DFT results

InAl3P2Sb2 (Cmm2)
functional: PBE0
cell volume (16 atoms): 412.7 Å³

GdScSi2 (Amm2, orthorhombic)
functional: PET-OMat-S (machine-learned potential)
cell volume (8 atoms): 163.3 Å³
volume per atom: 20.41 Å³

YAuTe2 (R-3m, rhombohedral)
functional: PET-OMAD-S (machine-learned potential)
cell volume (hexagonal axes, Z = 3): 429.1 Å³

InGeTe3 (R-3)
functional: r2SCAN+D3(BJ)
cell volume (hexagonal axes, 30 atoms): 954.4 Å³

Ba4AlSi3 (C2/m, monoclinic)
functional: r²SCAN
cell volume (Z = 4): 1064 Å³

Al2TeO6 (P-31m, trigonal)
functional: r²SCAN
cell volume: 83.34 Å³
number of atoms in the cell: 9

Cu3VSe3Te (R3m)
functional: AM05+U
cell volume (hexagonal axes, 24 atoms): 545.8 Å³

Pt2Cu3 (R-3m, rhombohedral)
functional: HSE12s
cell volume (hexagonal axes): 202.8 Å³
number of atoms in the cell: 15

SnGe2S3 (I4/mmm)
functional: SevenNet-l3i5 (machine-learned potential)
cell volume: 267.2 Å³
number of atoms in the cell: 12
volume per atom: 22.26 Å³

Li3VTe4 (P-43m, cubic)
functional: PBEsol
cell volume: 270.2 Å³
number of formula units Z: 1
volume per atom: 33.77 Å³

rhombohedral Bi2Te3 (R-3m)
functional: r2SCAN+rVV10
cell volume (hexagonal axes, 15 atoms): 525.9 Å³

BiSb3S2Se2Te2 (Pm, monoclinic)
functional: r2SCAN+D3(BJ)
cell volume (10 atoms): 287.0 Å³
volume per atom: 28.70 Å³

Ni2InGa5 (Immm, orthorhombic)
functional: r²SCAN
cell volume: 251.4 Å³
number of formula units Z: 2

MgZnGeSi2O8 (Cm, monoclinic)
functional: rigid-ion Morse (force field)
cell volume: 269.2 Å³
number of atoms in the cell: 26

MgZnGe2As4 (I-4, tetragonal)
functional: HSEsol
cell volume: 370.2 Å³
number of formula units Z: 2
volume per atom: 23.14 Å³

Mn16AsO31 (Fmm2)
functional: r2SCAN+U
cell volume: 1847 Å³
number of formula units Z: 4
volume per atom: 9.620 Å³

Sr4Cr5O9 (Cmmm, orthorhombic)
functional: r²SCAN
cell volume (36 atoms): 487.1 Å³

Fe2Rh3Cu (P4/mmm, tetragonal)
functional: r²SCAN
cell volume (Z = 1): 79.08 Å³

Ga5Al4As5Te6 (C2)
functional: r²SCAN
cell volume: 1084 Å³
number of formula units Z: 2
volume per atom: 27.09 Å³

Ag2Zn3 (I4/mmm, tetragonal)
functional: r²SCAN
cell volume (10 atoms): 152.5 Å³

Y4SnGe3 (Cm, monoclinic)
functional: HSE06
cell volume: 381.6 Å³
number of formula units Z: 2

Ba2Mg5Ag5 (Pmmm, orthorhombic)
functional: r²SCAN
cell volume: 298.4 Å³
number of atoms in the cell: 12
volume per atom: 24.87 Å³

Ba3MgRh2O8 (P-3m1, trigonal)
functional: PBEsol
cell volume: 210.3 Å³
number of atoms in the cell: 14
volume per atom: 15.02 Å³

GaSiO3 (P-31m, trigonal)
functional: PBEsol
cell volume: 114.8 Å³
number of atoms in the cell: 10
volume per atom: 11.48 Å³

La2Ir2ZnPd (C2/m, monoclinic)
functional: HSE12s
cell volume (12 atoms): 231.2 Å³

Sn2TeS6 (P-31m, trigonal)
functional: PBE
cell volume: 255.2 Å³
number of formula units Z: 1

W2SSe3 (P3m1)
functional: GFN1-xTB (tight binding)
cell volume: 109.9 Å³
number of atoms in the cell: 6

Ba4GeBr4 (C2/m, monoclinic)
functional: r²SCAN
cell volume (Z = 2): 793.0 Å³

Mo3CP (Cmcm, orthorhombic)
functional: r²SCAN
cell volume (Z = 4): 255.4 Å³

Al3SbAs2 (Imm2, orthorhombic)
functional: PBEsol
cell volume (12 atoms): 298.0 Å³

HfZrO4 (P21/c)
functional: LDA
cell volume: 147.7 Å³
number of atoms in the cell: 12

TiMoS4 (Cm, monoclinic)
functional: PBE+D3(BJ)
cell volume (Z = 2): 207.7 Å³
volume per atom: 17.31 Å³